r²SCAN+U+rVV10 run on VIn4Cl6 (P4/mnc, no. 128) finished: volume of the unit cell = 591.1 Å³, number of atoms in the cell = 22, volume per atom = 26.87 Å³
GGA-PBE run on Ru2Cu (P-3m1) finished: volume of the unit cell (Z = 3) = 120.3 Å³
r²SCAN run on Ba2ZnIrO6 (Fm-3m) finished: volume of the unit cell (Z = 4) = 530.0 Å³
r²SCAN run on PtScC2 (P4/nmm, no. 129) finished: volume of the unit cell = 98.72 Å³, number of atoms in the cell = 8, volume per atom = 12.34 Å³
GGA-PBE run on fcc ruthenium metal finished: volume of the unit cell = 55.83 Å³, number of atoms in the cell = 4, volume per atom = 13.96 Å³
r²SCAN+rVV10 run on AlPtTiLi (F-43m, no. 216) finished: volume of the unit cell (16 atoms) = 226.4 Å³
r²SCAN run on Hf(CN2)2 (hafnium carbodiimide) (Pbcn, no. 60) finished: volume of the unit cell = 452.8 Å³, number of atoms in the cell = 28
GGA-PBEsol run on VTaO5 (Pmn2_1, no. 31) finished: volume of the unit cell (Z = 2) = 180.6 Å³, volume per atom = 12.90 Å³